According to DFT (r2SCAN), sodium bismuth sulfide (NaBiS2) (R-3m) has a cell volume V (hexagonal axes) of 286.8 Å³ and a number of formula units Z of 3.